Computed values

* CdZnS2 (P3m1, No. 156): DFT (PBE) cell volume V 92.24 Å³, number of formula units Z 1
* CaScMg4Cu4 (P-1, No. 2): BEEF-vdW cell volume V 206.1 Å³, number of atoms in the cell 10
* beta-cobalt pyroarsenate (C2/m, No. 12): hybrid DFT (HSE06) cell volume V 263.2 Å³, number of atoms in the cell 22
* MgLaZnIn (F-43m, No. 216): DFT (PBEsol) cell volume V (16 atoms) 378.8 Å³, volume per atom 23.67 Å³
* CsW2S6 (Fd-3m, No. 227): PET-OMAD-S (machine-learned potential) cell volume V 1925 Å³, number of formula units Z 8
* α-titanium aluminum carbide 312: DFT (r2SCAN) cell volume V 152.3 Å³, number of atoms in the cell 12
* SrLaZnTaO6 (P21, No. 4): HSEsol cell volume V (20 atoms) 250.0 Å³
* Sc2TcCu (Fm-3m): DFT (r2SCAN) cell volume V (16 atoms) 267.7 Å³